Computed values

the BrF2HgRb (110) surface (P21/m) (3.9 Å film) was studied in HSE, where its surface IP equals 7.85 eV.